{"compound": "Mg2SnGeP4", "space_group": "I-4", "method": "DD-RSH-CAM with spin-orbit coupling", "calculated excess of the smallest direct bandgap over the fundamental bandgap at the DD-RSH-CAM level [eV]": 0.00}
{"compound": "Ag₄CdSi₂S₇", "space_group": "Cc", "method": "DD-RSH-CAM with spin-orbit coupling", "calculated excess of the smallest direct bandgap over the fundamental bandgap at the DD-RSH-CAM level [eV]": 0.34}
{"compound": "Zr₆O₁₁", "space_group": "Pmm2", "method": "DD-RSH-CAM with spin-orbit coupling", "calculated excess of the smallest direct bandgap over the fundamental bandgap at the DD-RSH-CAM level [eV]": 0.49}
{"compound": "Cd4TeSe3", "space_group": "Pmm2", "method": "DD-RSH-CAM with spin-orbit coupling", "calculated excess of the smallest direct bandgap over the fundamental bandgap at the DD-RSH-CAM level [eV]": 0.00}
{"compound": "AlGeO₃", "space_group": "P3̄1m", "method": "DD-RSH-CAM with spin-orbit coupling", "calculated excess of the smallest direct bandgap over the fundamental bandgap at the DD-RSH-CAM level [eV]": 0.00}
{"compound": "CsKAgTeBr", "space_group": "Cmc2₁", "method": "DD-RSH-CAM with spin-orbit coupling", "calculated excess of the smallest direct bandgap over the fundamental bandgap at the DD-RSH-CAM level [eV]": 0.00}
{"compound": "TlSe-type TlInTe₂", "method": "DD-RSH-CAM with spin-orbit coupling", "calculated excess of the smallest direct bandgap over the fundamental bandgap at the DD-RSH-CAM level [eV]": 0.02}
{"compound": "cubic CaSiO₃ perovskite", "method": "DD-RSH-CAM", "calculated excess of the smallest direct bandgap over the fundamental bandgap at the DD-RSH-CAM level [eV]": 1.07}